First-principles data

HSE06+SOC run on Cu3PSe4 [Pmn21], electrons finished: Seebeck coefficient S at T = 600 K and doping concentration 1e+18 cm⁻³ = -559 μV/K, Seebeck coefficient S at T = 600 K and doping concentration 1e+19 cm⁻³ = -366 μV/K, Seebeck coefficient S at T = 600 K and doping concentration 1e+20 cm⁻³ = -199 μV/K, Seebeck coefficient S at T = 600 K and doping concentration 1e+21 cm⁻³ = -86 μV/K
r2SCAN+U run on RbFe3P3O8F6 [C2/c] finished: E_hull = 1 meV atom⁻¹, volumetric mass density = 3.39 g/cm^3
r2SCAN with the coupling to phonons run on AgO (argentic oxide) [P4_2/mmc, #131], spin-orbit: if heavy finished: linear specific heat coefficient γ_el (r2SCAN, incl. any SOC correction) = 4.20 mJ/(mol K²)
r2SCAN+rVV10 with HSE06 band edges run on α-MoO3 [Pnma], interstitial H, in equilibrium with the phases into which the crystal would decompose (remark: further charges may be stable) finished: defect formation energy with E_F halfway between the VBM and CBM = -0.02 eV
DFT-r2SCAN run on MgZn2F6 [P42/mnm] finished: rms displacement of Mg along c at 298 K = 0.075 Å, square root of the mean-square displacement (MSD) of Mg along an axis normal to c at 298 K = 0.085 Å, rms displacement of Zn along c at 298 K = 0.074 Å, square root of the mean-square displacement (MSD) of Zn along an axis normal to c at 298 K = 0.087 Å, rms displacement of F along c at 298 K = 0.089 Å, square root of the mean-square displacement (MSD) of F along an axis normal to c at 298 K = 0.107 Å
DFT-r2SCAN run on Ti4RuS8 [C2/m] finished: net spin moment = 0.00 μB/atom
DFT-HSE06 run on FeGdTeO6 [P-31c, #163] finished: calculated band gap = 3.85 eV
DFT-r2SCAN run on Cu4La3Ca [P4/mmm, #123] finished: Ca-site V_zz = 0.01 ×10²¹ V/m², Cu-site V_zz = 0.72 ×10²¹ V/m², asymmetry parameter of the electric field gradient at Cu = 0.00, Cu quadrupolar coupling constant C_Q (absolute value) = 3.85 MHz, frequency of the uppermost Cu NQR line = 1.92 MHz